First-principles data

NiZnGa4 [C2/m]; GGA-PBEsol; volume of the conventional unit cell 192.8 Å³; number of formula units Z 2; volume per atom 16.06 Å³
delafossite TaAgN2 [R-3m]; PET-OMat-S (machine-learned potential); volume of the conventional unit cell (hexagonal axes) 164.2 Å³; number of formula units Z 3
In3Nb [Fmmm]; r²SCAN; volume of the conventional unit cell 332.4 Å³; number of atoms in the cell 16
BiPb3Pt [P42/mnm]; r²SCAN+rVV10; volume of the conventional unit cell (20 atoms) 540.8 Å³
Au4V [C2/m]; HSE; volume of the conventional unit cell (10 atoms) 172.2 Å³
Ga2Cu2SeS3 [I4/mmm]; GGA-PBEsol; volume of the conventional unit cell 257.9 Å³; number of formula units Z 2; volume per atom 16.12 Å³
Au3Ba7 [P63mc]; r²SCAN; volume of the conventional unit cell (20 atoms) 897.8 Å³
InZn11Pd [C2/m]; r²SCAN; volume of the conventional unit cell (Z = 2) 403.0 Å³
WTaN2 [P3m1]; MACE-MPA-0 (machine-learned potential); volume of the conventional unit cell 48.78 Å³; number of formula units Z 1
LuLa3O [Pm-3m]; r²SCAN+D3(BJ)-ATM; volume of the conventional unit cell (Z = 1) 135.8 Å³; volume per atom 27.15 Å³
MoCaSrBaO6 [F-43m]; HSE; volume of the conventional unit cell 572.8 Å³; number of formula units Z 4
Ir3RuSr8 [Pm-3m]; r²SCAN; volume of the conventional unit cell 376.5 Å³; number of atoms in the cell 12; volume per atom 31.38 Å³
ReTi2Hf [Immm]; MACE-MPA-0 (machine-learned potential); volume of the conventional unit cell (Z = 2) 138.6 Å³
CsO2Cl [Cmcm]; DFT-LDA; volume of the conventional unit cell 332.9 Å³; number of formula units Z 4
NiIr4 [Immm]; GGA-PBEsol; volume of the conventional unit cell (10 atoms) 134.0 Å³; volume per atom 13.40 Å³
Ga2Zn2Ca2Sr [R-3m]; PET-OMat-S (machine-learned potential); volume of the conventional unit cell (hexagonal axes) 548.6 Å³; number of formula units Z 3
AlLiSiSe4 [I-4]; AM05; volume of the conventional unit cell 338.7 Å³; number of atoms in the cell 14
VTaSi4 [P6222]; r²SCAN; volume of the conventional unit cell 244.0 Å³; number of formula units Z 3
Ti3MoCuNi [I4/mmm]; BEEF-vdW; volume of the conventional unit cell (24 atoms) 356.5 Å³
V2ZrTiSi2 [I4mm]; r²SCAN+SOC; volume of the conventional unit cell (12 atoms) 184.9 Å³
WTa3In2TlKO12 [P-1]; r²SCAN; volume of the conventional unit cell (Z = 1) 296.2 Å³; volume per atom 14.81 Å³
CuNi2Ti [Fm-3m]; GGA-PBE; volume of the conventional unit cell (Z = 4) 196.8 Å³
ruthenium; WC; volume of the conventional unit cell (2 atoms) 26.98 Å³
VTi5Hf3 [P-62m]; r²SCAN; volume of the conventional unit cell (9 atoms) 169.9 Å³
BaCaZr2O6 [P4/mmm]; GGA-PBEsol; volume of the conventional unit cell 142.5 Å³; number of atoms in the cell 10
IrTiGe2 [Pmn21]; PET-OMat-S (machine-learned potential); volume of the conventional unit cell 131.5 Å³; number of formula units Z 2
Sr2ZrSnO6 [Pmm2]; SevenNet-l3i5 (machine-learned potential); volume of the conventional unit cell 143.4 Å³; number of atoms in the cell 10
CsAgMgTe2 [I-4m2]; r²SCAN+rVV10; volume of the conventional unit cell (Z = 2) 328.6 Å³
Hf3Te5Se [R3]; r²SCAN+rVV10; volume of the conventional unit cell (hexagonal axes) 812.5 Å³; number of atoms in the cell 27
tantalum diantimonide [C2/m]; r²SCAN; volume of the conventional unit cell (12 atoms) 272.9 Å³
V2W3 [R-3m]; GAM; volume of the conventional unit cell (hexagonal axes, Z = 3) 223.0 Å³
TiBeCl4 [Cmcm]; r²SCAN+U+rVV10; volume of the conventional unit cell 505.2 Å³; number of formula units Z 4